Task: estimate the DFT (r2SCAN) result for HfZn2Al (P4/mmm).
Answer: G 80.1 GPa, modulus of elasticity 195 GPa, Poisson's ratio (μ) 0.22, density ρ 8.66 g/cc, bulk modulus B 115 GPa and A_U 0.12

Q: What does r2SCAN+U give for beta-FeBiO3 (Pnma)?
A: The G is 76 GPa and the modulus of elasticity is 200 GPa.

Q: What does r2SCAN+rVV10 give for the silver magnesium telluride Ag2MgTe2 (P-3m1)?
A: The G is 22 GPa and the modulus of elasticity is 59 GPa.

Task: estimate the r2SCAN+rVV10 result for CaLaGa intermetallic (P6_3/mmc).
Answer: G 30 GPa and modulus of elasticity 73 GPa